Computed values

Q: What does r²SCAN give for ErCrO4(OH) (P21/c)?
A: The DOS effective mass m_d* of the conduction band is 12 m₀, the N_c at 300 K is 1e+21 cm⁻³, the spacing of the two lowest CBs is 0.00 eV, the hole effective mass is 4.3 m₀, the hole density-of-states effective mass is 4.3 m₀ and the valence band effective density of states N_v at 300 K is 2.3e+20 cm⁻³.

Task: estimate the r2SCAN+rVV10 result for C19H16ClRh (C2).
Answer: DOS effective mass m_d* of the conduction band 12 m₀, N_c at 300 K 1e+21 cm⁻³, spacing of the two lowest CBs 0.28 eV, hole density-of-states effective mass 18 m₀, valence band effective density of states N_v at 300 K 1.9e+21 cm⁻³ and energy separation between the two highest valence bands 0.47 eV

Q: What does r²SCAN give for Ba3Cu2Fe2O5Se2 (I4/mmm)?
A: The DOS effective mass m_d* of the conduction band is 19 m₀, the N_c at 300 K is 2.1e+21 cm⁻³, the energy separation to the next conduction band of the same spin is 0.00 eV, the hole effective mass is 1.0 m₀, the hole density-of-states effective mass is 3.0 m₀ and the valence band effective density of states N_v at 300 K is 1.3e+20 cm⁻³.

Q: What does r²SCAN give for copper cadmium germanium sulfide (I-42m)?
A: The DOS effective mass m_d* of the conduction band is 0.15 m₀, the N_c at 300 K is 1.4e+18 cm⁻³, the spacing of the two lowest CBs is 1.40 eV, the hole effective mass is 0.88 m₀, the hole density-of-states effective mass is 2.2 m₀ and the valence band effective density of states N_v at 300 K is 8.1e+19 cm⁻³.

Q: What does r²SCAN give for CsNdF4 (P4/mmm)?
A: The DOS effective mass m_d* of the conduction band is 0.96 m₀, the N_c at 300 K is 2.4e+19 cm⁻³, the spacing of the two lowest CBs is 1.19 eV, the hole effective mass is 3.8 m₀, the hole density-of-states effective mass is 5.7 m₀ and the valence band effective density of states N_v at 300 K is 3.5e+20 cm⁻³.

Q: What does r2SCAN+rVV10 give for C24H28N2 (P-1)?
A: The DOS effective mass m_d* of the conduction band is 2.4 m₀, the N_c at 300 K is 9.3e+19 cm⁻³, the spacing of the two lowest CBs is 1.44 eV, the hole effective mass is 3.4 m₀, the hole density-of-states effective mass is 5.2 m₀ and the valence band effective density of states N_v at 300 K is 2.9e+20 cm⁻³.

Task: estimate the r2SCAN+rVV10 result for K5SrNbP4 (Cc).
Answer: DOS effective mass m_d* of the conduction band 4.1 m₀, N_c at 300 K 2.1e+20 cm⁻³, spacing of the two lowest CBs 0.20 eV, hole effective mass 9.0 m₀, hole density-of-states effective mass 9.1 m₀ and valence band effective density of states N_v at 300 K 6.9e+20 cm⁻³

Task: estimate the r2SCAN+U result for NiGaRhO4 (P4_122).
Answer: DOS effective mass m_d* of the conduction band 0.88 m₀, N_c at 300 K 2.1e+19 cm⁻³, energy separation to the next conduction band of the same spin 0.07 eV, hole effective mass 2.6 m₀, hole density-of-states effective mass 2.5 m₀ and valence band effective density of states N_v at 300 K 9.6e+19 cm⁻³

Q: What does r²SCAN give for KAgRe2O8 (C2/m)?
A: The DOS effective mass m_d* of the conduction band is 5.4 m₀, the N_c at 300 K is 3.1e+20 cm⁻³, the spacing of the two lowest CBs is 0.30 eV, the hole effective mass is 11 m₀, the hole density-of-states effective mass is 16 m₀ and the valence band effective density of states N_v at 300 K is 1.6e+21 cm⁻³.

Task: estimate the r2SCAN+rVV10 result for SrSn5Se6 (C2/m).
Answer: DOS effective mass m_d* of the conduction band 0.15 m₀, N_c at 300 K 1.4e+18 cm⁻³, spacing of the two lowest CBs 0.61 eV, hole effective mass 0.14 m₀, hole density-of-states effective mass 0.15 m₀ and valence band effective density of states N_v at 300 K 1.5e+18 cm⁻³

Q: What does r2SCAN+U+rVV10 give for LiFeBr4 (I-4)?
A: The DOS effective mass m_d* of the conduction band is 15 m₀, the N_c at 300 K is 1.4e+21 cm⁻³, the energy separation to the next conduction band of the same spin is 0.00 eV, the hole effective mass is 3.1 m₀, the hole density-of-states effective mass is 3.3 m₀ and the valence band effective density of states N_v at 300 K is 1.5e+20 cm⁻³.

Q: What does r²SCAN give for Y2CrN4 (P21/m)?
A: The DOS effective mass m_d* of the conduction band is 2.4 m₀, the N_c at 300 K is 9.1e+19 cm⁻³, the spacing of the two lowest CBs is 0.42 eV, the hole effective mass is 1.6 m₀, the hole density-of-states effective mass is 2.9 m₀ and the valence band effective density of states N_v at 300 K is 1.3e+20 cm⁻³.

Task: estimate the r²SCAN result for K2MoO2(P2O7) (C2/c).
Answer: DOS effective mass m_d* of the conduction band 24 m₀, N_c at 300 K 2.9e+21 cm⁻³, spacing of the two lowest CBs 0.00 eV, hole density-of-states effective mass 20 m₀, valence band effective density of states N_v at 300 K 2.2e+21 cm⁻³ and energy separation between the two highest valence bands 0.00 eV

Task: estimate the r2SCAN+U result for Ba2Fe2As4O11 (I4/mcm).
Answer: DOS effective mass m_d* of the conduction band 15 m₀, N_c at 300 K 1.4e+21 cm⁻³, energy separation to the next conduction band of the same spin 0.00 eV, hole effective mass 2.2 m₀, hole density-of-states effective mass 6.5 m₀ and valence band effective density of states N_v at 300 K 4.2e+20 cm⁻³

Task: estimate the r2SCAN+rVV10 result for BaZnTiSe4 (P4/nbm).
Answer: DOS effective mass m_d* of the conduction band 1.4 m₀, N_c at 300 K 4e+19 cm⁻³, spacing of the two lowest CBs 0.06 eV, hole effective mass 0.87 m₀, hole density-of-states effective mass 1.5 m₀ and valence band effective density of states N_v at 300 K 4.6e+19 cm⁻³

Task: estimate the r²SCAN result for BiCdNpO6 (P-31c).
Answer: DOS effective mass m_d* of the conduction band 48 m₀, N_c at 300 K 8.4e+21 cm⁻³, spacing of the two lowest CBs 0.00 eV, hole effective mass 1.8 m₀, hole density-of-states effective mass 5.4 m₀ and valence band effective density of states N_v at 300 K 3.1e+20 cm⁻³

Task: estimate the r²SCAN result for CuCd(AsO4)(OH) (Pnma).
Answer: DOS effective mass m_d* of the conduction band 4.2 m₀, N_c at 300 K 2.1e+20 cm⁻³, energy separation to the next conduction band of the same spin 0.00 eV, hole effective mass 4.5 m₀, hole density-of-states effective mass 4.1 m₀ and valence band effective density of states N_v at 300 K 2.1e+20 cm⁻³

Q: What does r2SCAN+rVV10 give for TlYSeS (P-6m2)?
A: The DOS effective mass m_d* of the conduction band is 1.1 m₀, the N_c at 300 K is 2.8e+19 cm⁻³, the spacing of the two lowest CBs is 0.21 eV, the hole effective mass is 0.35 m₀, the hole density-of-states effective mass is 0.38 m₀ and the valence band effective density of states N_v at 300 K is 5.8e+18 cm⁻³.

Task: estimate the r2SCAN+U+rVV10 result for Cs2WBr4F2 (C2/m).
Answer: DOS effective mass m_d* of the conduction band 13 m₀, N_c at 300 K 1.2e+21 cm⁻³, energy separation to the next conduction band of the same spin 0.99 eV, hole effective mass 9.3 m₀, hole density-of-states effective mass 7.8 m₀ and valence band effective density of states N_v at 300 K 5.4e+20 cm⁻³

Task: estimate the r²SCAN result for CaAg2RuF8 (P2/m).
Answer: DOS effective mass m_d* of the conduction band 23 m₀, N_c at 300 K 2.8e+21 cm⁻³, energy separation to the next conduction band of the same spin 0.05 eV, hole density-of-states effective mass 26 m₀, valence band effective density of states N_v at 300 K 3.3e+21 cm⁻³ and energy offset ΔE to the next same-spin valence band 0.06 eV

Q: What does r2SCAN+rVV10 give for Ba2LaPaS6 (P2_1/c)?
A: The DOS effective mass m_d* of the conduction band is 21 m₀, the N_c at 300 K is 2.4e+21 cm⁻³, the spacing of the two lowest CBs is 0.00 eV, the hole effective mass is 3.4 m₀, the hole density-of-states effective mass is 6.4 m₀ and the valence band effective density of states N_v at 300 K is 4e+20 cm⁻³.

Task: estimate the r2SCAN+rVV10 result for AgAsSe2 (P3m1).
Answer: DOS effective mass m_d* of the conduction band 0.31 m₀, N_c at 300 K 4.3e+18 cm⁻³, spacing of the two lowest CBs 1.04 eV, hole effective mass 0.12 m₀, hole density-of-states effective mass 0.37 m₀ and valence band effective density of states N_v at 300 K 5.5e+18 cm⁻³

Q: What does r²SCAN give for K3GdV2O8 (P21/m)?
A: The DOS effective mass m_d* of the conduction band is 7.4 m₀, the N_c at 300 K is 5e+20 cm⁻³, the energy separation to the next conduction band of the same spin is 0.00 eV, the spin splitting between the conduction band edges is 0.03 eV, the hole effective mass is 10 m₀ and the hole density-of-states effective mass is 10 m₀.

Task: estimate the r2SCAN+rVV10 result for AgInSnSe4 (Imma).
Answer: DOS effective mass m_d* of the conduction band 0.081 m₀, N_c at 300 K 5.8e+17 cm⁻³, spacing of the two lowest CBs 0.34 eV, hole effective mass 0.71 m₀, hole density-of-states effective mass 3.9 m₀ and valence band effective density of states N_v at 300 K 1.9e+20 cm⁻³

Task: estimate the r2SCAN+U result for Cd(VO)2(PO4)2 (P2_1/c).
Answer: DOS effective mass m_d* of the conduction band 14 m₀, N_c at 300 K 1.3e+21 cm⁻³, energy separation to the next conduction band of the same spin 0.00 eV, spin splitting between the conduction band edges 0.74 eV, hole effective mass 6.8 m₀ and hole density-of-states effective mass 7.4 m₀

Task: estimate the r2SCAN+rVV10 result for C16H15ClN2O6 (P-1).
Answer: DOS effective mass m_d* of the conduction band 5.1 m₀, N_c at 300 K 2.9e+20 cm⁻³, spacing of the two lowest CBs 0.09 eV, hole effective mass 7.2 m₀, hole density-of-states effective mass 6.0 m₀ and valence band effective density of states N_v at 300 K 3.7e+20 cm⁻³

Q: What does r2SCAN+rVV10 give for C6H6N2O2 (P21/c)?
A: The DOS effective mass m_d* of the conduction band is 7.0 m₀, the N_c at 300 K is 4.7e+20 cm⁻³, the spacing of the two lowest CBs is 0.00 eV, the hole effective mass is 2.6 m₀, the hole density-of-states effective mass is 2.9 m₀ and the valence band effective density of states N_v at 300 K is 1.2e+20 cm⁻³.

Task: estimate the r2SCAN+rVV10 result for zinc-blende indium antimonide (F-43m).
Answer: DOS effective mass m_d* of the conduction band 0.012 m₀, N_c at 300 K 3.5e+16 cm⁻³, spacing of the two lowest CBs 2.98 eV, hole effective mass 0.32 m₀, hole density-of-states effective mass 1.0 m₀ and valence band effective density of states N_v at 300 K 2.7e+19 cm⁻³
When it is measured, the hole mass is 0.4 m_e (zincblende, 300 K).

Task: estimate the r²SCAN result for Sm6TcO12 (R-3).
Answer: DOS effective mass m_d* of the conduction band 6.1 m₀, N_c at 300 K 3.8e+20 cm⁻³, energy separation to the next conduction band of the same spin 0.00 eV, spin splitting between the conduction band edges 0.40 eV, hole effective mass 8.8 m₀ and hole density-of-states effective mass 12 m₀

Q: What does r2SCAN+rVV10 give for KLiPbCl6 (P312)?
A: The DOS effective mass m_d* of the conduction band is 1.0 m₀, the N_c at 300 K is 2.7e+19 cm⁻³, the hole effective mass is 8.6 m₀, the hole density-of-states effective mass is 19 m₀, the valence band effective density of states N_v at 300 K is 2.1e+21 cm⁻³ and the energy separation between the two highest valence bands is 0.00 eV.

Q: What does r2SCAN+rVV10 give for Cs3AsO3S (P21/m)?
A: The DOS effective mass m_d* of the conduction band is 0.46 m₀, the N_c at 300 K is 7.7e+18 cm⁻³, the spacing of the two lowest CBs is 0.84 eV, the hole effective mass is 7.8 m₀, the hole density-of-states effective mass is 6.5 m₀ and the valence band effective density of states N_v at 300 K is 4.2e+20 cm⁻³.

Task: estimate the r²SCAN result for Cu2C3N3H3I2 (Cmc2_1).
Answer: DOS effective mass m_d* of the conduction band 4.1 m₀, N_c at 300 K 2.1e+20 cm⁻³, spacing of the two lowest CBs 0.11 eV, hole effective mass 2.2 m₀, hole density-of-states effective mass 2.9 m₀ and valence band effective density of states N_v at 300 K 1.2e+20 cm⁻³